DFT results

1. O4 Te1 Zr1 (Cmmm): PET-MAD-S 1.6+D3(BJ) (machine-learned potential) volume of the unit cell 161.0 Å³, number of atoms in the cell 12
2. Al2 Pt1 Ta1 (Cmmm): HISS cell volume 122.7 Å³, number of formula units Z 2
3. Ba1 Hf4 O12 Pb1 Sr2 (P4/mmm): SevenNet-l3i5+D3(BJ) (machine-learned potential) unit-cell volume 283.5 Å³, number of formula units Z 1, volume per atom 14.18 Å³
4. Mo2 Si6 Ti1 (C222): GGA-PBEsol unit-cell volume 242.1 Å³, number of atoms in the cell 18